Simulation summary

LaPd4CuIn2 (R-3m) | r²SCAN | zz component of the La electric-field-gradient tensor in its principal axis system -9.53 ×10²¹ V/m² | η_Q(La) 0.00 | magnitude of e²qQ/h at the La site 47.4 MHz | La NQR frequency ν_NQR (highest line) 10.2 MHz | zz component of the Cu electric-field-gradient tensor in its principal axis system 0.07 ×10²¹ V/m² | η_Q(Cu) 0.00
K2Cu2NpS4 (C2/m) | r²SCAN | zz component of the K electric-field-gradient tensor in its principal axis system -1.03 ×10²¹ V/m² | η_Q(K) 0.19 | magnitude of e²qQ/h at the K site 1.50 MHz | K NQR frequency ν_NQR (highest line) 0.755 MHz | zz component of the Cu electric-field-gradient tensor in its principal axis system -1.42 ×10²¹ V/m² | η_Q(Cu) 0.73
Ru2SbTe3 (Pm) | r²SCAN | zz component of the Sb electric-field-gradient tensor in its principal axis system 26.0 ×10²¹ V/m² | η_Q(Sb) 0.97 | magnitude of e²qQ/h at the Sb site 341 MHz | Sb NQR frequency ν_NQR (highest line) 90.8 MHz
Ca2PdIn8 (P4/mmm) | r²SCAN | zz component of the Ca electric-field-gradient tensor in its principal axis system 0.15 ×10²¹ V/m² | η_Q(Ca) 0.00 | magnitude of e²qQ/h at the Ca site 0.147 MHz | Ca NQR frequency ν_NQR (highest line) 0.031 MHz | zz component of the Pd electric-field-gradient tensor in its principal axis system -0.77 ×10²¹ V/m² | η_Q(Pd) 0.00
K2ZnNiF6 (Fm-3m) | r²SCAN+U | zz component of the K electric-field-gradient tensor in its principal axis system 0.00 ×10²¹ V/m² | zz component of the Zn electric-field-gradient tensor in its principal axis system 0.016 ×10²¹ V/m² | η_Q(Zn) 0.00 | magnitude of e²qQ/h at the Zn site 0.048 MHz | Zn NQR frequency ν_NQR (highest line) 0.014 MHz | zz component of the Ni electric-field-gradient tensor in its principal axis system 0.00 ×10²¹ V/m²
rubidium triborate (RbB3O5) (C2/c) | r²SCAN | zz component of the Rb electric-field-gradient tensor in its principal axis system -8.58 ×10²¹ V/m² | η_Q(Rb) 0.32 | magnitude of e²qQ/h at the Rb site 27.7 MHz | Rb NQR frequency ν_NQR (highest line) 14.1 MHz
ScAu6Zn6 (Immm) | r²SCAN | zz component of the Sc electric-field-gradient tensor in its principal axis system 0.93 ×10²¹ V/m² | η_Q(Sc) 0.85 | magnitude of e²qQ/h at the Sc site 4.94 MHz | Sc NQR frequency ν_NQR (highest line) 0.976 MHz
Ba2ScRuO6 (Fm-3m) | r²SCAN | zz component of the O electric-field-gradient tensor in its principal axis system 6.40 ×10²¹ V/m² | η_Q(O) 0.03 | magnitude of e²qQ/h at the O site 3.96 MHz | O NQR frequency ν_NQR (highest line) 1.19 MHz
Mg2PtIn8 (P4/mmm) | r²SCAN | zz component of the Mg electric-field-gradient tensor in its principal axis system 0.50 ×10²¹ V/m² | η_Q(Mg) 0.00 | magnitude of e²qQ/h at the Mg site 2.38 MHz | Mg NQR frequency ν_NQR (highest line) 0.715 MHz
K5CuPoO2 (P4/mmm) | r²SCAN+rVV10 | zz component of the Cu electric-field-gradient tensor in its principal axis system -9.80 ×10²¹ V/m² | η_Q(Cu) 0.00 | magnitude of e²qQ/h at the Cu site 52.2 MHz | Cu NQR frequency ν_NQR (highest line) 26.1 MHz | zz component of the Po electric-field-gradient tensor in its principal axis system 8.33 ×10²¹ V/m² | η_Q(Po) 0.00
PbTa4O11 (R32) | r²SCAN | zz component of the Pb electric-field-gradient tensor in its principal axis system 3.24 ×10²¹ V/m² | η_Q(Pb) 0.00
Ti2Fe5GaB2 (P4/mbm) | r²SCAN | zz component of the Ti electric-field-gradient tensor in its principal axis system 2.17 ×10²¹ V/m² | η_Q(Ti) 0.29 | magnitude of e²qQ/h at the Ti site 13.0 MHz | Ti NQR frequency ν_NQR (highest line) 2.75 MHz | zz component of the Ga electric-field-gradient tensor in its principal axis system 0.81 ×10²¹ V/m² | η_Q(Ga) 0.00